First-principles data

Mg2GeS4 (Pnma)
functional: r²SCAN
gap slope with pressure: -3.8 meV/GPa
calculated gap slope with log volume: 0.22 eV
calculated least direct gap slope with log volume: 0.34 eV
hydrostatic bulk modulus: 57.3 GPa

V2O3F3 (P1)
functional: r2SCAN+U
gap slope with pressure: 6.4 meV/GPa
calculated gap slope with log volume: -0.17 eV
calculated least direct gap slope with log volume: -0.17 eV
log moment slope with log volume: 0.17
hydrostatic bulk modulus: 26.0 GPa

Tl5I2Br3 (C2/m)
functional: r2SCAN+rVV10
gap slope with pressure: -144 meV/GPa
calculated gap slope with log volume: 2.56 eV
calculated least direct gap slope with log volume: 2.72 eV
hydrostatic bulk modulus: 17.8 GPa

Li2NbO3 (No. 12)
functional: r²SCAN
gap slope with pressure: -23.1 meV/GPa
calculated gap slope with log volume: 2.59 eV
hydrostatic bulk modulus: 112 GPa

BiNi2ScO6 (No. 146)
functional: r2SCAN+U
gap slope with pressure: 2.9 meV/GPa
calculated gap slope with log volume: -0.49 eV
calculated least direct gap slope with log volume: -0.69 eV
log moment slope with log volume: 0.10
hydrostatic bulk modulus: 171 GPa

Ca2ScVO6 (No. 14)
functional: r²SCAN
gap slope with pressure: 7.3 meV/GPa
calculated gap slope with log volume: -1.27 eV
calculated least direct gap slope with log volume: -1.27 eV
hydrostatic bulk modulus: 175 GPa

LiSrPO4 (No. 169)
functional: r²SCAN
gap slope with pressure: 74.2 meV/GPa
calculated gap slope with log volume: -5.53 eV
calculated least direct gap slope with log volume: -5.37 eV
hydrostatic bulk modulus: 74.5 GPa

TaVF6 (No. 166)
functional: r2SCAN+U
gap slope with pressure: 13.6 meV/GPa
calculated gap slope with log volume: -1.06 eV
calculated least direct gap slope with log volume: -1.81 eV
log moment slope with log volume: 0.23
hydrostatic bulk modulus: 78.3 GPa

KAl(NH2)4 (C2221)
functional: r²SCAN
gap slope with pressure: 149 meV/GPa
calculated gap slope with log volume: -2.51 eV
calculated least direct gap slope with log volume: -2.88 eV
hydrostatic bulk modulus: 16.8 GPa

CaZnNiF6 (No. 102)
functional: r2SCAN+U
gap slope with pressure: 8.2 meV/GPa
calculated gap slope with log volume: -0.83 eV
calculated least direct gap slope with log volume: -0.62 eV
log moment slope with log volume: -0.01
hydrostatic bulk modulus: 101 GPa

Zn2MnV3O8 (No. 12)
functional: r2SCAN+U
gap slope with pressure: 3.9 meV/GPa
calculated gap slope with log volume: -0.72 eV
calculated least direct gap slope with log volume: -0.62 eV
log moment slope with log volume: 0.23
hydrostatic bulk modulus: 184 GPa

SrMg2NiF8 (No. 65)
functional: r2SCAN+U
gap slope with pressure: 20.7 meV/GPa
calculated gap slope with log volume: -1.92 eV
calculated least direct gap slope with log volume: -1.92 eV
log moment slope with log volume: -0.02
hydrostatic bulk modulus: 92.5 GPa

MgGe2Te3 (Immm)
functional: r2SCAN+rVV10
gap slope with pressure: -46.6 meV/GPa
calculated gap slope with log volume: 2.51 eV
calculated least direct gap slope with log volume: 2.37 eV
hydrostatic bulk modulus: 53.9 GPa

SrAl2(P2O7)2 (No. 2)
functional: r²SCAN
gap slope with pressure: 74.5 meV/GPa
calculated gap slope with log volume: -6.54 eV
calculated least direct gap slope with log volume: -7.33 eV
hydrostatic bulk modulus: 87.8 GPa

RuMo2Se4 (No. 2)
functional: r²SCAN
gap slope with pressure: -34.9 meV/GPa
calculated gap slope with log volume: 1.65 eV
calculated least direct gap slope with log volume: 1.65 eV
hydrostatic bulk modulus: 47.3 GPa

Ag3SbF12 (No. 2)
functional: r²SCAN
gap slope with pressure: 62.3 meV/GPa
calculated gap slope with log volume: -1.23 eV
calculated least direct gap slope with log volume: -1.06 eV
log moment slope with log volume: -0.77
hydrostatic bulk modulus: 19.7 GPa

Ba9As4S15 (R3m)
functional: r2SCAN+rVV10
gap slope with pressure: -14.8 meV/GPa
calculated gap slope with log volume: 0.53 eV
calculated least direct gap slope with log volume: 0.45 eV
hydrostatic bulk modulus: 35.9 GPa

gadolinite (Y2Be2FeSi2O10)
functional: r2SCAN+U
gap slope with pressure: -2.1 meV/GPa
calculated gap slope with log volume: 0.32 eV
calculated least direct gap slope with log volume: 0.36 eV
log moment slope with log volume: 0.00
hydrostatic bulk modulus: 156 GPa

MgAlO(AsO4) (No. 15)
functional: r²SCAN
gap slope with pressure: 12.3 meV/GPa
calculated gap slope with log volume: -1.72 eV
calculated least direct gap slope with log volume: -2.58 eV
hydrostatic bulk modulus: 140 GPa

Rb3CoO2 (Pnma)
functional: r²SCAN
gap slope with pressure: 89.0 meV/GPa
calculated gap slope with log volume: -2.26 eV
calculated least direct gap slope with log volume: -2.29 eV
log moment slope with log volume: 0.06
hydrostatic bulk modulus: 25.4 GPa

Sc2O2Se (No. 164)
functional: r²SCAN
gap slope with pressure: 10.0 meV/GPa
calculated gap slope with log volume: -1.38 eV
calculated least direct gap slope with log volume: -1.93 eV
hydrostatic bulk modulus: 137 GPa

C9H14O5 (No. 4)
functional: r2SCAN+rVV10
gap slope with pressure: -54.2 meV/GPa
calculated gap slope with log volume: 0.63 eV
calculated least direct gap slope with log volume: 0.36 eV
hydrostatic bulk modulus: 11.7 GPa

Mg2HgSe3 (Cc)
functional: r2SCAN+rVV10
gap slope with pressure: 63.5 meV/GPa
calculated gap slope with log volume: -3.25 eV
calculated least direct gap slope with log volume: -3.25 eV
hydrostatic bulk modulus: 51.2 GPa

Ag8Sb5As3S16 (No. 1)
functional: r²SCAN
gap slope with pressure: -58.7 meV/GPa
calculated gap slope with log volume: 2.36 eV
calculated least direct gap slope with log volume: 2.13 eV
hydrostatic bulk modulus: 40.1 GPa